DFT results

| compound | symmetry | system | method | remark | result | experiment |
|---|---|---|---|---|---|---|
| Rh$_3$CuSr$_2$O$_8$ | Cm, #8 | - | r²SCAN | - | volume 14 Å³ per atom | - |
| SnHg$_2$Rb$_2$I$_4$ | I4/mmm, #139 | - | r2SCAN+rVV10 | - | resistivity times mean free path along worst axis 458 ×10⁻¹⁶ Ω m² | - |
| strontium tetrafluoroborate | C2/m, #12 | - | r²SCAN | - | elastic constant (C46) -15.3 GPa | - |
| Ta$_2$SnO$_6$ | Cm, #8 | - | r²SCAN | - | density 7.67 g/cm³; energy above competing phases 8 meV/atom; cohesive energy 6.76 eV/atom | - |
| moganite (silicon dioxide) | C2/c, #15 | -1.5% uniaxial strain parallel to [100] | HSE | - | calculated band gap 7.8 eV | unstrained SiO2 (amorphous): band gap 8.9 eV (approximate) |
| Rb2CoF6 | Fm-3m | - | r2SCAN+U | - | bulk over shear modulus 2.29; longitudinal sound speed 3.01 km/s; transverse sound speed 1.58 km/s; mean sound speed 1.77 km/s; Debye temperature 206 K; minimum lattice thermal conductivity 0.53 W/(m K) | - |
| FeSi$_4$P$_4$ | P1, #1 | - | r2SCAN + spin-orbit coupling | The undoped crystal's own electrons and holes change the coefficient by 10 μV/K or more up to 10¹⁸ per cm³ at 900 K, and the second set's often at heavier doping and lower temperature too. Those values hang on the gap, and on giving electrons and holes the same relaxation time. r2SCAN usually makes a gap too narrow. HSE06 gives these bands a gap of 1.76 eV | undoped Seebeck coefficient with scattering by density of states (600 K) -1014 μV/K; undoped Seebeck coefficient with scattering by density of states (900 K) -703 μV/K | - |
| BiRhCo | I-4m2, #119 | double counting: fixed, bands: r2scan, kelvin: 600 | r2SCAN+DMFT at 600 K with a fixed double counting, paramagnetic | - | paramagnet's gap by DMFT 0.0 eV; paramagnet's largest lasting local moment along one axis by DMFT 1.38 μB; largest instantaneous local moment along one axis by DMFT 1.79 μB | - |